Simulation summary

When Y2Mo3Ge4 [#62] is calculated with DFT-r2SCAN, the modulus of rigidity is 92.5 GPa, the elastic modulus is 229 GPa, the lateral contraction ratio ν is 0.24, the mass per unit volume is 7.87 g/cc, the incompressibility K is 148 GPa and the universal anisotropy index A^U is 0.05. We ran DFT-r2SCAN on CuInAl4S8 [#160] and found that its modulus of rigidity is 44.4 GPa, its elastic modulus is 115 GPa, its lateral contraction ratio ν is 0.29, its mass per unit volume is 3.48 g/cc, its incompressibility K is 91.8 GPa and its universal anisotropy index A^U is 1.0. We ran DFT-r2SCAN on SrPdGaAl [#160] and found that its absorption cross section per unit volume of a small sphere in water from 400 to 700 nm is 30 μm²/μm³ and its absorption cross section per unit volume of a small sphere in water from 700 to 1350 nm is 6.9 μm²/μm³. When V3Zn2C [#213] is calculated with DFT-r2SCAN, the calculated energy gap is 0.00 eV. We ran DFT-r2SCAN on ScRuP [P-62m] and found that its bandwidth of hyperbolic dispersion is 1.14 eV and its average interband dielectric loss factor ε″ over the 800–2500 nm band is 12. When Ta2Pt2GaAl [#6] is calculated with DFT-r2SCAN, the cell volume per atom is 18.2 A^3/atom. When TiAu4 [#87] is calculated with r2SCAN+SOC, the m_orb(Au) for M ∥ c is 0.005 μB and the mL(Au) with spins along the a direction is 0.001 μB. We ran DFT-PBEsol on V5Si [#65] (+1% biaxial strain in the (001) plane) and found that its DOS within ~0.2 eV of EF is 0.953 states/eV per atom, its E(ε) − E(0) is 2.022 meV per atom and its mean in-plane stress σ∥ (positive = tensile) is 2.816 GPa. When Sr2Pt4SnAs3 [#115] is calculated with DFT-r2SCAN, the ρλ along the worst axis is 21.4 ×10⁻¹⁶ Ω m². When Pd3AgB [#221] is calculated with DFT-r2SCAN (remark: metallic, and in good metals electrons carry most of the heat), the ratio of bulk modulus to shear modulus is 2.84, the longitudinal elastic wave velocity (vl) is 4.85 km/s, the transverse elastic wave velocity vt is 2.38 km/s, the average sound velocity is 2.67 km/s, the characteristic Debye temperature Θ is 327 K and the amorphous limit of the lattice thermal conductivity is 0.90 W/m-K. When Ni3Cu3Al2 [#47] is calculated with DFT-r2SCAN, the 3d orbital population per Ni atom (occupied states) is 8.9, the centroid of the occupied Ni 3d PDOS (EF = 0) is -2.04 eV, the 3d orbital population per Cu atom (occupied states) is 9.7, the centroid of the occupied Cu 3d PDOS (EF = 0) is -3.60 eV, the 3p orbital population per Al atom (occupied states) is 2.5 and the centroid of the occupied Al 3p PDOS (EF = 0) is -4.52 eV. When Y2Ag5 [#72] is calculated with DFT-r2SCAN, the principal EFG component Vzz at the Y site is 2.33 ×10²¹ V/m² and the Y quadrupolar asymmetry parameter ηQ is 0.60.